DFT-HSE06 run on α-quartz silicon(IV) oxide (P3221), complex of a substitutional Al impurity at the Si site and an O vacancy defect finished: pairing energy for Al_Si^1- + Vac_O^2+ → (Al_Si–Vac_O)^1+ (isolated defects minus complex) = 2.96 eV, pairing energy for Al_Si^1- + Vac_O^0 → (Al_Si–Vac_O)^1- (isolated defects minus complex) = 0.09 eV
DFT-r2SCAN run on LaMg3Ni (P21/m) finished: modulus of elasticity in shear = 17 GPa, elastic modulus = 46 GPa